Calculated properties

formula  symmetry  system  method  remark  result
TaFeNiRh  Pmmm, #47  -  r²SCAN+SOC  -  orbital moment of Ta for a-axis magnetisation -0.027 Bohr magnetons; orbital magnetic moment of tantalum with spins along the b axis -0.029 Bohr magnetons
Cs2ZrTe3  Cmcm  -  r²SCAN+rVV10  -  volume per atom 44.1 Å³ per atom
Sr2PtCl8  C2/m, #12  -  DFT-HSE06  -  calculated band gap 2.96 eV
Y2AuAg3  P4mm, #99  -  DFT-HSE06  doubtful: it includes the strain energy of another functional's geometry  formation energy from the elements -0.50 eV/atom
MgHfPtZn  F-43m, #216  -  optPBE-vdW  -  electronic DOS in a window of about ±0.2 eV centered on the Fermi energy 0.482 states/eV per atom; mean carrier speed at the Fermi energy 4.435 10⁵ m/s
Li2AgRuCl8  P2/m  -  DFT-r2SCAN  -  first-neighbor distance r(Ru–Cl) 2.32 Å; first-neighbor distance r(Ag–Cl) 2.43 Å; first-neighbor distance r(Li–Cl) 2.43 Å
film of R-3m PdCoO2(01-15) on R-3c Al2O3(0001), lattice match 2  -  -  r²SCAN+rVV10  this method failed a lab check: work of separation  work of interfacial separation 1.51 J m-2
Rb3AcNb2O8  P-3m1, #164  -  DFT-r2SCAN  -  m_h* (ab plane) 12 m_e; hole eff. mass (c direction) 4.2 m_e
Ca2Ag4GaAl3  P-4m2, #115  -  DFT-r2SCAN  -  interband part of Im ε(ω) at a photon energy of 0.5 eV 88; interband part of Im ε(ω) at a photon energy of 0.75 eV 45; interband part of Im ε(ω) at a photon energy of 1 eV 24; interband part of Im ε(ω) at a photon energy of 1.25 eV 19; interband part of Im ε(ω) at a photon energy of 1.5 eV 16; interband part of Im ε(ω) at a photon energy of 2 eV 11
FeCoNi3  Cmcm, #63  -  DFT-r2SCAN  -  bulk modulus B 212 GPa
Ca2ZrTiO6  P21/c  at 600 K  DFT-r2SCAN  -  lattice heat conductivity 2.6 W/m·K; lattice thermal conductivity κ_pure of isotopically pure material 2.6 W/m·K; lattice thermal conductivity κ_L for 100 nm grains 2.4 W/m·K; thermal diffusivity due to phonons 0.81 mm²/s; constant-volume heat capacity 3.23 MJ/(m³ K); heat-capacity-weighted anharmonic phonon linewidth as a percentage of frequency 7.0
MoSeF9  P6_3, #173  -  r²SCAN+U+rVV10  -  volume per atom 14.4 Å³ per atom